First-principles data

MnPt15 (Pm-3m); DFT-r2SCAN (remark: another spin order may be lower); total magnetic moment per formula unit 3.41 μB
Ca48TiGe7O64 (Fm-3m); DFT-r2SCAN; magnetic moment 0.00 μB/formula unit
HfMnCrO6 (P312); DFT-PBEsol (remark: another spin order may be lower); total spin moment 5.00 μB per formula unit
AgCrVO4 (Pnma); r2SCAN+U; net moment 4.00 μB/formula unit